rhombohedral RbHoSe₂ (101̄1) with a rhombohedral MgCN₂ (011̄2) overlayer | r²SCAN+rVV10 with HSE06 band edges (remark: 4f levels left out) | valence band offset ΔEv (positive if lower in the substrate): -0.54 eV | conduction band offset ΔEc (positive if lower in the substrate): 1.92 eV
Cr3Si-type PtMo₃ | r2SCAN (remark: without LO-TO splitting) | top zone-centre optical mode: 232 cm-1
alpha-strontium metasilicate, +1.6% biaxial strain in the (100) plane, other dimensions held | PBEsol | minimum optical phonon frequency ω_min at the Γ point (imaginary modes negative): 79.78 cm-1
WOBr₄ (tungsten oxytetrabromide) in I4/m | r²SCAN+rVV10 | per-atom electron population of the occupied W(5d) states: 3.7 | occupied W 5d band center relative to the valence band maximum: -3.79 eV | per-atom electron population of the occupied O(2p) states: 4.7 | occupied O 2p band center relative to the valence band maximum: -4.36 eV | per-atom electron population of the occupied Br(4p) states: 5.2 | occupied Br 4p band center relative to the valence band maximum: -1.64 eV
Cd6S2SeTe3 in P3m1, +1% uniaxial strain along [0001] | HSE06 | average transverse strain: -0.295 %
intermetallic SrAgZn₂In in Imm2 | HSEsol | calculated band gap: 0.00 eV
strontium bismuth aluminum oxide Sr₂BiAlO₅ in Pc | r2SCAN | magnetization M: 0.00 μB/atom
intermetallic V₂Fe₂Au in P4/mbm | r2SCAN | N(EF): 0.68 per eV per atom